C7H6ClN5Zn [P2_1/c] / r2SCAN+rVV10 / unit cell volume (Z = 4) 931.2 Å³
Ti3Tc3Ge2Si [P-62m] / r2SCAN / unit cell volume (9 atoms) 131.2 Å³
Zn7S5Se2 [I-4m2] / PET-OMAD-S+D3(BJ) (machine-learned potential) / unit cell volume 545.7 Å³ / number of atoms in the cell 28
AgCu9 [P4/m] / PBEsol / unit cell volume 118.8 Å³ / number of formula units Z 1 / volume per atom 11.88 Å³
TiNb3C2N2 [I4/mmm] / r2SCAN / unit cell volume (16 atoms) 171.4 Å³ / volume per atom 10.71 Å³
Ti2MoC3 [Pnma] / r2SCAN / unit cell volume 243.6 Å³ / number of formula units Z 4 / volume per atom 10.15 Å³
CuSiO3 [Pmma] / vdW-DF3-opt2 / unit cell volume 116.3 Å³ / number of formula units Z 2 / volume per atom 11.63 Å³
NbN [Pm-3m] / r2SCAN / unit cell volume 76.41 Å³ / number of atoms in the cell 6
spinel LiCoNbO4 / r2SCAN+U / unit cell volume (Z = 4) 315.8 Å³
BaBi2Sb [P4/mmm] / r2SCAN+rVV10 / unit cell volume (4 atoms) 129.5 Å³ / volume per atom 32.38 Å³
La2O2(SO4) [C2/c] / r2SCAN / unit cell volume 495.7 Å³ / number of formula units Z 4
Ca2TaSbO7 [P-4m2] / r2SCAN / unit cell volume (Z = 4) 561.0 Å³
Ru3Si [Fm-3m] / PBEsol / unit cell volume (Z = 4) 212.1 Å³
CaTiN2 [P4/nmm] / HSE06 / unit cell volume (Z = 2) 106.9 Å³
Y2MgPt3Si4 [P-4m2] / r2SCAN / unit cell volume (10 atoms) 175.9 Å³ / volume per atom 17.59 Å³
cubic MgZrF6 / PBE0 / unit cell volume (Z = 4) 509.4 Å³
PbSe2 [I4/mcm] / HSE06 / unit cell volume 325.2 Å³ / number of formula units Z 4
Ni3O2 [R-3m] / PBEsol / unit cell volume (hexagonal axes, Z = 3) 161.9 Å³
zinc-blende ScN [F-43m] / SevenNet-l3i5 (machine-learned potential) / unit cell volume 117.3 Å³ / number of formula units Z 4
LiLaTi2O6 [R3] / r2SCAN / unit cell volume (hexagonal axes) 342.0 Å³ / number of atoms in the cell 30
BeO [I4/m] / r2SCAN / unit cell volume 127.2 Å³ / number of formula units Z 8
WSiC2 [P3m1] / PBEsol / unit cell volume (Z = 3) 138.0 Å³
Fe2CoNi [I4/mmm] / PBE / unit cell volume 90.88 Å³ / number of formula units Z 2
Hf2NbC3 [P-3m1] / r2SCAN+rVV10 / unit cell volume 71.76 Å³ / number of formula units Z 1